Computed values

Ti3P2H2 (R-3m)
functional: r2SCAN
unit-cell volume (hexagonal axes, Z = 3): 251.4 Å³

tetragonal ZrNbSr2O6 (P4/mmm, tetragonal)
functional: MACE-MPA-0 (machine-learned potential)
unit cell volume: 141.9 Å³
number of formula units Z: 1

monoclinic AuKP2 (C2/c, monoclinic)
functional: r2SCAN
cell volume V (Z = 4): 387.2 Å³

Zr2Ti2PbSn (I4mm)
functional: HSE06
unit-cell volume (Z = 2): 252.6 Å³

orthorhombic AlGaAs2 (Pmn21, orthorhombic)
functional: PET-MAD-S 1.6 (machine-learned potential)
cell volume V: 183.1 Å³
number of formula units Z: 2

rhombohedral MnS (R-3m, rhombohedral)
functional: PBE+rVV10L+U
cell volume (hexagonal axes, Z = 3): 107.4 Å³
volume per atom: 17.90 Å³

NbAu3 (Pmmn)
functional: HSE06
unit cell volume: 137.9 Å³
number of formula units Z: 2

TaW (Pm-3m)
functional: rev-vdW-DF2
conventional cell volume: 33.47 Å³
number of formula units Z: 1

monoclinic ZnSn2BeTe4 (C2/m, monoclinic)
functional: PBEsol
unit cell volume: 406.3 Å³
number of atoms in the cell: 16

Ti8N7 (Fm-3m)
functional: r2SCAN
conventional cell volume: 604.2 Å³
number of atoms in the cell: 60

cubic Sn8Co8MoNb7 (F-43m, cubic)
functional: r2SCAN
unit-cell volume (Z = 4): 1660 Å³
volume per atom: 17.29 Å³

BaRu2Sb2S (P4/mmm)
functional: PBEsol
conventional cell volume (6 atoms): 133.4 Å³

SrCuIn3 (I4mm)
functional: r2SCAN
unit cell volume: 248.7 Å³
number of atoms in the cell: 10
volume per atom: 24.87 Å³

brannerite-type V2MgO6
functional: r2SCAN+rVV10
unit cell volume (18 atoms): 221.6 Å³
volume per atom: 12.31 Å³

Al3NP2 (P3m1)
functional: PBE
cell volume (6 atoms): 103.5 Å³

tetragonal CdMgBe2Se4 (I-4, tetragonal)
functional: HSE06
cell volume: 346.8 Å³
number of atoms in the cell: 16